Simulation summary

## MgHN (Ama2)
r²SCAN results
unit cell volume (12 atoms): 113.9 Å³

## CoIr2 (P-3m1)
r²SCAN results
unit-cell volume: 79.62 Å³
number of atoms in the cell: 6

## MgAg2GeSe4 (Fmm2)
GGA-PBEsol results
volume of the unit cell (Z = 4): 810.7 Å³

## Mg6Ni3Fe2O12 (P-3m1)
r2SCAN+U results
unit-cell volume: 665.9 Å³
number of formula units Z: 3

## beta-gallium nitride
PBE+D3(BJ) results
cell volume: 95.58 Å³
number of formula units Z: 4
volume per atom: 11.95 Å³

## pyrochlore lead titanate
r2SCAN+U results
cell volume V (80 atoms): 1080 Å³

## ScPd6Pb2 (P-62m)
r2SCAN+rVV10 results
unit-cell volume (9 atoms): 156.2 Å³

## Ti4N3 (Cmmm)
GFN1-xTB (tight binding) results
conventional cell volume (14 atoms): 146.5 Å³